the Y-Ir-Sn compound Y2IrSn6 in Cmmm was studied in r2SCAN, where its density of states at the Fermi level equals 0.39 per eV per atom.
the Zn-Ga-Al compound Zn6Ga5Al in C2/m was studied in r2SCAN, where its density of states at the Fermi level equals 0.26 per eV per atom.
Within r2SCAN, Sr2PdCmO6 in P21/c is found to have a density of states at the Fermi level of 0.40 per eV per atom.
the gadolinium aluminum germanide Gd2AlGe2 in C2/c was studied in r2SCAN, where its density of states at the Fermi level equals 0.22 per eV per atom.
Within r2SCAN, the magnesium nickel germanide Mg2Ni3Ge2 in R3m is found to have a density of states at the Fermi level of 0.50 per eV per atom.
Ta2ReBe2 in P4/mbm was studied in r2SCAN, where its density of states at the Fermi level equals 0.29 per eV per atom.
Y3Mg3RhIr2 in P-62m was studied in r2SCAN, where its density of states at the Fermi level equals 0.49 per eV per atom.
Within r2SCAN, CoRhGa2 in P4/mmm is found to have a density of states at the Fermi level of 0.34 per eV per atom.